Computed values

| Crystal | Symmetry | System | Functional | Result | measured |
|---|---|---|---|---|---|
| Sr2MgWN4 | No. 82 | - | r²SCAN with independent particles and HSE06's gap | electronic permittivity by independent particles 5.14; Abbe number 18.4; spread of the onset of absorption between polarisations 0.41 eV; limiting solar efficiency of a film 500 nm thick 0.3 %; absorption coefficient at 589 nm 0.00 per μm | - |
| AgGaSe2 | No. 115 | - | r²SCAN+rVV10 with independent particles and r²SCAN+rVV10's gap | electronic permittivity by independent particles 8.79; spread of the onset of absorption between polarisations 0.65 eV | AgGaSe2 (I-42d): electronic permittivity = 6.8 (298 K) |
| SrHgO2 | No. 166 | - | r²SCAN with independent particles and HSE06's gap | electronic permittivity by independent particles 3.66; Abbe number 23.9; spread of the onset of absorption between polarisations 0.10 eV; limiting solar efficiency of a film 500 nm thick 0.0 %; absorption coefficient at 589 nm 0.00 per μm | - |
| Ba2HgAs2 | No. 59 | gap: HSE06, wavelength: 1310, thickness: 500 | r²SCAN with independent particles and HSE06's gap | electronic permittivity by independent particles 11.14 | - |
| wurtzite CuH | - | - | an independent-particle absorption spectrum (r²SCAN, shifted to HSE06's gap) | electronic permittivity by independent particles 10.01; long-wave birefringence by independent particles 0.062; long-wave refractive index by independent particles 3.16; spread of the onset of absorption between polarisations 0.55 eV; calculated height of the onset of absorption above the band gap 0.93 eV | - |
| ThZrBr8 | C2 | - | r²SCAN+rVV10 with independent particles and HSE06's gap | electronic permittivity by independent particles 3.94; Abbe number 17.9; spread of the onset of absorption between polarisations 0.06 eV; limiting solar efficiency of a film 500 nm thick 0.2 %; absorption coefficient at 589 nm 0.00 per μm | - |
| GeTe | No. 44 | - | r²SCAN with independent particles and optB86b-vdW's gap | electronic permittivity by independent particles 43.51; spread of the onset of absorption between polarisations 0.13 eV | GeTe (R3m): electronic permittivity = 35 (2e+20 carriers per cm³) |
| CsYZnTe3 | Cmcm | gap: own, wavelength: 2000, thickness: 500 | r²SCAN+rVV10 with independent particles and r²SCAN+rVV10's gap | electronic permittivity by independent particles 6.79 | - |
| Ge2AsS2 | No. 12 | - | an independent-particle absorption spectrum (r²SCAN+D4, shifted to HSE06's gap) | electronic permittivity by independent particles 7.55; long-wave birefringence by independent particles 0.247; long-wave refractive index by independent particles 2.75; calculated height of the onset of absorption above the band gap 0.71 eV | - |
| Ca2HfTiN4 | No. 25 | - | r²SCAN+rVV10 with independent particles and HSE06's gap | electronic permittivity by independent particles 6.30; spread of the onset of absorption between polarisations 1.19 eV; limiting solar efficiency of a film 500 nm thick 18.7 %; absorption coefficient at 589 nm 0.00 per μm | - |
| Si2ICl | No. 156 | - | r²SCAN+rVV10 with independent particles and HSE06's gap | electronic permittivity by independent particles 5.70; spread of the onset of absorption between polarisations 1.49 eV; limiting solar efficiency of a film 500 nm thick 21.9 %; absorption coefficient at 589 nm 1.27 per μm | - |
| LiBaP | No. 129 | - | r²SCAN+rVV10 with independent particles and HSE06's gap | electronic permittivity by independent particles 8.66; spread of the onset of absorption between polarisations 0.49 eV; absorption coefficient at 589 nm 6.60 per μm | - |
| BaCdOTe | Cmc21 | gap: own, wavelength: 589, thickness: 500 | r²SCAN with independent particles and r²SCAN's gap | electronic permittivity by independent particles 5.55 | - |
| I3Cl | No. 59 | - | r²SCAN+rVV10 with independent particles and HSE06's gap | electronic permittivity by independent particles 6.80; spread of the onset of absorption between polarisations 0.29 eV; limiting solar efficiency of a film 500 nm thick 13.7 %; absorption coefficient at 589 nm 0.00 per μm | - |
| K2ZnPF | P63/mmc | - | r²SCAN+rVV10 with independent particles and HSE06's gap | electronic permittivity by independent particles 4.77; spread of the onset of absorption between polarisations 2.26 eV; limiting solar efficiency of a film 500 nm thick 18.0 %; absorption coefficient at 589 nm 0.63 per μm | - |
| CaMgSi | P4/nmm | - | r²SCAN with independent particles and G0W0's gap | electronic permittivity by independent particles 14.34; spread of the onset of absorption between polarisations 0.81 eV | - |
| RbMoAsO6 | No. 46 | - | r²SCAN with independent particles and HSE06's gap | electronic permittivity by independent particles 4.52; Abbe number 14.4; spread of the onset of absorption between polarisations 0.17 eV; absorption coefficient at 589 nm 0.00 per μm | - |
| Cd4N2Te | No. 146 | - | r²SCAN with independent particles and r²SCAN's gap | electronic permittivity by independent particles 6.88; spread of the onset of absorption between polarisations 0.59 eV | - |
| CsInBr3 | No. 225 | gap: HSE06, wavelength: 589, thickness: 500 | r²SCAN+rVV10 with independent particles and HSE06's gap | electronic permittivity by independent particles 5.26 | - |
| BaAlSnH | P3m1 | - | r²SCAN with independent particles and G0W0's gap | electronic permittivity by independent particles 12.03 | - |
| PbICl | P4/nmm | gap: HSE06, wavelength: 589, thickness: 500 | r²SCAN+rVV10 with independent particles and HSE06's gap | electronic permittivity by independent particles 6.42 | - |
| K2CuAs | No. 63 | - | r²SCAN+rVV10 with independent particles and HSE06's gap | electronic permittivity by independent particles 6.09; spread of the onset of absorption between polarisations 0.44 eV; limiting solar efficiency of a film 500 nm thick 15.5 %; absorption coefficient at 589 nm 0.39 per μm | - |
| NaAg3S2 | No. 227 | - | an independent-particle absorption spectrum (r²SCAN, shifted to HSE06's gap) | electronic permittivity by independent particles 6.72; long-wave birefringence by independent particles 0.000; long-wave refractive index by independent particles 2.59; spread of the onset of absorption between polarisations 0.00 eV; calculated height of the onset of absorption above the band gap 0.49 eV | - |
| Cs2TeI4 | P4/mmm | gap: HSE06, wavelength: 589, thickness: 500 | r²SCAN+rVV10 with independent particles and HSE06's gap | electronic permittivity by independent particles 4.41 | - |
| TlSbO3 | No. 148 | - | r²SCAN with independent particles and r²SCAN's gap | electronic permittivity by independent particles 4.21; Abbe number 12.7; spread of the onset of absorption between polarisations 0.41 eV | - |
| GaAlP2 | R3m | - | an independent-particle absorption spectrum (r²SCAN, shifted to HSE06's gap) | electronic permittivity by independent particles 7.98; long-wave birefringence by independent particles 0.001; long-wave refractive index by independent particles 2.82; spread of the onset of absorption between polarisations 0.23 eV; calculated height of the onset of absorption above the band gap 0.57 eV | - |
| KScSe2 | No. 166 | gap: HSE06, wavelength: 589, thickness: 500 | r²SCAN+rVV10 with independent particles and HSE06's gap | electronic permittivity by independent particles 5.69 | - |
| BaHgOTe | No. 36 | - | r²SCAN with independent particles and vdW-DF-cx's gap | electronic permittivity by independent particles 7.92; spread of the onset of absorption between polarisations 0.63 eV | - |
| Tl2AgGaF6 | No. 148 | gap: HSE06, wavelength: 589, thickness: 500 | r²SCAN+rVV10 with independent particles and HSE06's gap | electronic permittivity by independent particles 3.14 | - |
| TiGeO3 | No. 148 | - | r²SCAN with independent particles and HSE06's gap | electronic permittivity by independent particles 5.04; spread of the onset of absorption between polarisations 0.41 eV; limiting solar efficiency of a film 500 nm thick 8.6 %; absorption coefficient at 589 nm 0.00 per μm | - |
| Sc2(CN2)3 | No. 12 | gap: HSE06, wavelength: 589, thickness: 500 | r²SCAN with independent particles and HSE06's gap | electronic permittivity by independent particles 4.21 | - |
| Ag2ZnSnS4 | No. 82 | - | r²SCAN with independent particles and r²SCAN's gap | electronic permittivity by independent particles 7.16; spread of the onset of absorption between polarisations 0.20 eV | - |